Computed values

crystal & space group & functional & result \\
\hline
delafossite PtCoO$_{2}$ & - & r2SCAN meta-GGA & unit-cell volume (hexagonal axes, Z = 3) 123.3 Å³ \\
Sr$_{2}$Cu$_{2}$HgO$_{2}$Se$_{2}$ & I4/mmm & DFT-LDA & unit-cell volume 315.1 Å³; number of atoms in the cell 18 \\
TiNb$_{4}$GaSn$_{2}$ & I4/mcm & r2SCAN meta-GGA & unit-cell volume 580.8 Å³; number of formula units Z 4 \\
zinc aluminum telluride & P-42m & DFT (PBEsol) & unit-cell volume (7 atoms) 208.6 Å³ \\
Ca2YFe3O8 & P4/mmm & PBE+U & unit-cell volume 175.0 Å³; number of formula units Z 1 \\
Fe$_{3}$Ni$_{6}$H$_{8}$ & C2/m & r2SCAN meta-GGA & unit-cell volume 299.9 Å³; number of atoms in the cell 34 \\
In$_{2}$SeS & P-6m2 & SevenNet-0+D3(BJ) (machine-learned potential) & unit-cell volume (8 atoms) 224.3 Å³ \\
L12 ZrPt3 & Pm-3m & optB88-vdW & unit-cell volume (Z = 1) 66.51 Å³ \\
Re$_{2}$SSe$_{3}$ & P3m1 & PBE+D3(BJ) & unit-cell volume 110.6 Å³; number of formula units Z 1 \\
PtAu2 & Cmcm & EAM (force field) & unit-cell volume (12 atoms) 195.1 Å³ \\
KSnBrI$_{2}$ & P2$_{1}$/m & rVV10 & unit-cell volume 375.8 Å³; number of formula units Z 2 \\
BaCdF$_{4}$ & Cmcm & PET-MAD-S 1.6 (machine-learned potential) & unit-cell volume (24 atoms) 428.8 Å³ \\
InAlGaP$_{2}$As & C2 & r2SCANh & unit-cell volume 545.8 Å³; number of atoms in the cell 24; volume per atom 22.74 Å³ \\
AcGaF$_{6}$ & R-3m & r2SCAN+D4 & unit-cell volume (hexagonal axes, 24 atoms) 304.7 Å³ \\
NiAs$_{2}$O$_{6}$ & P-31m & r2SCAN+U & unit-cell volume (9 atoms) 87.84 Å³ \\
KNaNiF6 & F-43m & PET-MAD-S 1.6 (machine-learned potential) & unit-cell volume (36 atoms) 479.1 Å³; volume per atom 13.31 Å³ \\
Cs2Sr2PAs & P4mm & r2SCAN meta-GGA & unit-cell volume (6 atoms) 242.2 Å³ \\
SnBiAsTe & F-43m & r2SCAN+rVV10 & unit-cell volume (64 atoms) 1842 Å³ \\
TlPrTe$_{2}$ & R-3m & r2SCANh & unit-cell volume (hexagonal axes, 12 atoms) 447.7 Å³; volume per atom 37.31 Å³ \\
HgGaAlO$_{4}$ & R3m & DFT (PBEsol) & unit-cell volume (hexagonal axes) 239.4 Å³; number of atoms in the cell 21 \\
Li$_{2}$ZnMo$_{2}$N$_{4}$ & R3m & r2SCAN meta-GGA & unit-cell volume (hexagonal axes) 258.4 Å³; number of atoms in the cell 27; volume per atom 9.570 Å³ \\
Nd3Cu3Sb4 & R3m & r2SCAN+rVV10 & unit-cell volume (hexagonal axes, Z = 3) 770.1 Å³ \\
Sb$_{2}$AsTe & C2/m & DFT (PBEsol) & unit-cell volume (32 atoms) 867.9 Å³ \\
Ca3SeTe2 & Immm & r2SCAN+rVV10+SOC & unit-cell volume 358.5 Å³; number of atoms in the cell 12; volume per atom 29.87 Å³ \\
HfZr$_{2}$WC$_{4}$ & P6$_{3}$mc & r2SCAN meta-GGA & unit-cell volume 193.1 Å³; number of atoms in the cell 16 \\
tantalum(III) nitride & P6$_{3}$/mmc & r2SCAN meta-GGA & unit-cell volume (Z = 4) 85.44 Å³ \\
In$_{3}$GaAlSb$_{5}$ & R3m & PET-OMAD-S (machine-learned potential) & unit-cell volume (hexagonal axes) 967.1 Å³; number of atoms in the cell 30 \\
Ba$_{4}$SrCa$_{3}$ & Pmn2$_{1}$ & r2SCAN meta-GGA & unit-cell volume (16 atoms) 891.0 Å³ \\
beta-tellurium(VI) oxide & - & HSE06 hybrid DFT & unit-cell volume (hexagonal axes, 24 atoms) 276.7 Å³; volume per atom 11.53 Å³ \\
SnSi$_{2}$O$_{6}$ & C222 & PET-OMat-S (machine-learned potential) & unit-cell volume 297.0 Å³; number of atoms in the cell 18 \\
SnSi3 & Cm & DFT (PBEsol) & unit-cell volume 186.5 Å³; number of atoms in the cell 8 \\
Ca$_{2}$BiIO$_{6}$ & R3 & LC-ωPBE & unit-cell volume (hexagonal axes) 479.4 Å³; number of atoms in the cell 30 \\